First-principles data

Compound	Space group	Case	Functional	Remark	Result	experimental value
chromic fluoride	R3̄c, rhombohedral	-	r2SCAN+U	-	ΔE_hull 0.0 meV atom⁻¹; calculated density 3.90 g cm⁻³	density 3.8 g/cm³ (288 to 298 K)
Ti₃VRu₂	P4/mmm, tetragonal	-	r²SCAN	-	C11 336 GPa; C12 84.9 GPa; C13 107 GPa; C33 327 GPa; C44 86.9 GPa; C66 84.6 GPa	-
Ag2HgSiTe4	I-42m	-	r2SCAN with spin–orbit coupling	The undoped crystal's own electrons and holes change the coefficient by 10 μV/K or more up to 10¹⁸ per cm³ at 300 K, up to 10¹⁹ at 600 K and up to 10²⁰ at 900 K, and the second set's often at heavier doping and lower temperature too. Those values, of which some even have their sign reversed, hang on the gap, and on giving electrons and holes the same relaxation time. r2SCAN usually makes a gap too narrow. HSE06 gives these bands a gap of 0.48 eV	undoped electrical conductivity over relaxation time at 300 K 0.13 ×10¹⁸ per Ω m s; undoped electrical conductivity over relaxation time at 600 K 0.76 ×10¹⁸ per Ω m s; undoped electrical conductivity over relaxation time at 900 K 2.2 ×10¹⁸ per Ω m s	-
Hf₂AlN MAX phase	-	-	r²SCAN	-	bulk elastic modulus 166 GPa	-
Zr3Pt3As4	I-43d	-	r²SCAN	-	bulk-to-shear modulus ratio 3.43; P-wave velocity VP 4.53 km/s; speed of sound (transverse waves) 2.07 km/s; average sound velocity 2.34 km/s; θD 263 K; minimum phonon thermal conductivity 0.69 W/(m K)	-
lithiowodginite (LiTa₃O₈)	-	Ta on the Li site (Ta_{Li})	r2SCAN with HSE06 band edges	further charges may be stable	luminescence band width at 300 K for capture of a hole by the defect with charge +3 0.58 eV	-
SrCuAu4Zn2	R-3m	-	r²SCAN	-	4d-projected local density of states at the Fermi level per eV per strontium atom 0.47; 3d-projected local density of states at the Fermi level per eV per copper atom 0.091; 5d-projected local density of states at the Fermi level per eV per gold atom 0.060; 3d-projected local density of states at the Fermi level per eV per zinc atom 0.006	-
Na₂YScSe₂S₂	P2/m, monoclinic	-	r²SCAN	-	mean clamped-ion dielectric constant 5.448; polarization-averaged long-wavelength refractive index 2.334	-